Computed values

L12-ordered CoPt3, uniaxial [001] strain of +0.5%
functional: PBEsol+DMFT
Sommerfeld coefficient γ: 76.64 mJ/(mol K²)